Calculated properties

Task: estimate the r²SCAN result for monoclinic C3Si3Ta2Y4 (C2/c).
Answer: energy above hull 95 meV/atom, cohesive energy 6.46 eV/atom, states at Fermi level 0.38 per eV per atom, unenhanced Sommerfeld coefficient 10.7 mJ/(mol K²), density 6.63 g/cm³ and formation energy with spin-orbit coupling -0.688 eV/atom

Task: estimate the r2SCAN+rVV10 result for tetragonal BiMgY2 (P4/mmm).
Answer: energy above hull 80 meV/atom, cohesive energy 3.81 eV/atom, states at Fermi level 0.15 per eV per atom, unenhanced Sommerfeld coefficient 1.48 mJ/(mol K²), density 6.22 g/cm³ and formation energy with spin-orbit coupling -0.528 eV/atom

Q: What does r²SCAN give for tetragonal N5Nb4 (I4/m)?
A: The energy above hull is 26 meV/atom, the cohesive energy is 6.75 eV/atom, the states at Fermi level is 0.20 per eV per atom, the unenhanced Sommerfeld coefficient is 4.14 mJ/(mol K²) and the density is 7.24 g/cm³.

Q: What does r²SCAN give for monoclinic GaSn2Sr (C2/c)?
A: The energy above hull is 80 meV/atom, the cohesive energy is 3.20 eV/atom, the states at Fermi level is 0.44 per eV per atom, the unenhanced Sommerfeld coefficient is 4.16 mJ/(mol K²), the density is 5.86 g/cm³ and the formation energy with spin-orbit coupling is -0.411 eV/atom.

Q: What does r²SCAN give for orthorhombic Mg2RhSc (Cmcm)?
A: The energy above hull is 99 meV/atom, the cohesive energy is 3.66 eV/atom, the states at Fermi level is 0.55 per eV per atom, the unenhanced Sommerfeld coefficient is 5.24 mJ/(mol K²) and the density is 4.16 g/cm³.

Q: What does r²SCAN give for tetragonal CoCuP (P4/nmm)?
A: The energy above hull is 76 meV/atom, the cohesive energy is 4.26 eV/atom, the states at Fermi level is 0.63 per eV per atom, the unenhanced Sommerfeld coefficient is 4.47 mJ/(mol K²) and the density is 7.20 g/cm³.

Q: What does r²SCAN give for rhombohedral AlAu6Mg8 (R-3)?
A: The energy above hull is 13 meV/atom, the cohesive energy is 3.06 eV/atom, the states at Fermi level is 0.35 per eV per atom, the unenhanced Sommerfeld coefficient is 12.4 mJ/(mol K²), the density is 7.94 g/cm³ and the formation energy with spin-orbit coupling is -0.561 eV/atom.

Q: What does r²SCAN give for fluorite-type thulium dihydride (TmH2)?
A: The energy above hull is 0.0 meV/atom, the states at Fermi level is 0.19 per eV per atom, the unenhanced Sommerfeld coefficient is 1.35 mJ/(mol K²) and the density is 8.77 g/cm³.
In experiments on it, the density is 8.61 g/cm³ (fluorite).

Task: estimate the r²SCAN result for hexagonal La10O3Si8 (P6/mmm).
Answer: energy above hull 8 meV/atom, cohesive energy 5.54 eV/atom, states at Fermi level 0.50 per eV per atom, unenhanced Sommerfeld coefficient 24.6 mJ/(mol K²) and density 5.65 g/cm³

Task: estimate the r²SCAN result for monoclinic Cu4Hf3Zn2 (C2/m).
Answer: energy above hull 58 meV/atom, cohesive energy 4.35 eV/atom, states at Fermi level 0.64 per eV per atom, unenhanced Sommerfeld coefficient 13.68 mJ/(mol K²), density 11.1 g/cm³ and formation energy with spin-orbit coupling -0.171 eV/atom

Task: estimate the r²SCAN result for Sr6RuIr2O12 (C2/m).
Answer: energy above hull 16 meV/atom, cohesive energy 5.35 eV/atom, states at Fermi level 0.24 per eV per atom, unenhanced Sommerfeld coefficient 12.0 mJ/(mol K²), density 6.90 g/cm³ and formation energy with spin-orbit coupling -2.255 eV/atom

Q: What does r²SCAN give for cubic CHf3N3Zr (Pm-3m)?
A: The energy above hull is 25 meV/atom, the cohesive energy is 7.59 eV/atom, the states at Fermi level is 0.27 per eV per atom, the unenhanced Sommerfeld coefficient is 5.04 mJ/(mol K²), the density is 11.85 g/cm³ and the formation energy with spin-orbit coupling is -1.741 eV/atom.

Q: What does r²SCAN give for hexagonal Ni6SiSn2 (P-62m)?
A: The energy above hull is 86 meV/atom, the cohesive energy is 4.57 eV/atom, the states at Fermi level is 0.26 per eV per atom, the unenhanced Sommerfeld coefficient is 5.49 mJ/(mol K²), the density is 8.67 g/cm³ and the formation energy with spin-orbit coupling is -0.227 eV/atom.

Q: What does r²SCAN give for trigonal AuCuSn2 (P-3m1)?
A: The energy above hull is 0.0 meV/atom, the cohesive energy is 3.54 eV/atom, the states at Fermi level is 0.32 per eV per atom, the unenhanced Sommerfeld coefficient is 3.00 mJ/(mol K²), the density is 10 g/cm³ and the formation energy with spin-orbit coupling is -0.086 eV/atom.

Q: What does r²SCAN give for SrCuIn (C2/m)?
A: The energy above hull is 54 meV/atom, the cohesive energy is 3.02 eV/atom, the states at Fermi level is 0.57 per eV per atom, the unenhanced Sommerfeld coefficient is 3.99 mJ/(mol K²) and the density is 5.66 g/cm³.

Task: estimate the r²SCAN result for Sr8AuZn2 (P-1).
Answer: energy above hull 54 meV/atom, cohesive energy 2.07 eV/atom, states at Fermi level 0.86 per eV per atom, unenhanced Sommerfeld coefficient 22.3 mJ/(mol K²), density 3.45 g/cm³ and formation energy with spin-orbit coupling -0.184 eV/atom

Q: What does r²SCAN give for tetragonal AgAs4Sn5 (I4/mmm)?
A: The energy above hull is 77 meV/atom, the cohesive energy is 3.05 eV/atom, the states at Fermi level is 0.38 per eV per atom, the unenhanced Sommerfeld coefficient is 8.9 mJ/(mol K²), the density is 6.96 g/cm³ and the formation energy with spin-orbit coupling is 0.020 eV/atom.

Task: estimate the r²SCAN result for tetragonal B2Co2LaN3Y2 (I4/mmm).
Answer: energy above hull 66 meV/atom, cohesive energy 6.02 eV/atom, states at Fermi level 0.19 per eV per atom, unenhanced Sommerfeld coefficient 4.6 mJ/(mol K²) and density 6.51 g/cm³

Task: estimate the r²SCAN result for orthorhombic BTiV (Cmcm).
Answer: energy above hull 63 meV/atom, cohesive energy 5.76 eV/atom, states at Fermi level 0.75 per eV per atom, unenhanced Sommerfeld coefficient 5.31 mJ/(mol K²) and density 5.11 g/cm³

Task: estimate the r²SCAN result for PrGa (Cmcm).
Answer: energy above hull 0.0 meV/atom, states at Fermi level 0.82 per eV per atom, unenhanced Sommerfeld coefficient 3.88 mJ/(mol K²), density 6.48 g/cm³ and net moment without 4f moments 0.26 μB per formula unit

Task: estimate the r²SCAN result for tetragonal Pd3ZnZr8 (P4/mmm).
Answer: energy above hull 0.0 meV/atom, cohesive energy 5.37 eV/atom, states at Fermi level 0.59 per eV per atom, unenhanced Sommerfeld coefficient 16.7 mJ/(mol K²) and density 7.68 g/cm³

Task: estimate the r²SCAN result for triclinic Ga3Mg8 (P-1).
Answer: energy above hull 7 meV/atom, cohesive energy 2.15 eV/atom, states at Fermi level 0.29 per eV per atom, unenhanced Sommerfeld coefficient 7.5 mJ/(mol K²) and density 3.02 g/cm³

Q: What does r²SCAN give for MgRhP (P-62m)?
A: The energy above hull is 26 meV/atom, the cohesive energy is 4.32 eV/atom, the states at Fermi level is 0.25 per eV per atom, the unenhanced Sommerfeld coefficient is 1.77 mJ/(mol K²) and the density is 6.02 g/cm³.

Q: What does r²SCAN give for cubic Cu3MnSe4 (P-43m)?
A: The energy above hull is 32 meV/atom, the cohesive energy is 3.49 eV/atom, the states at Fermi level is 0.50 per eV per atom, the unenhanced Sommerfeld coefficient is 9.44 mJ/(mol K²) and the density is 5.36 g/cm³.